First-principles data

* V3RuSi8 (P4/mmm): DFT (LDA) magnetic moment per formula unit 0.00 μB
* RhAsO (No. 29): DFT-PBE magnetic moment per formula unit 0.00 μB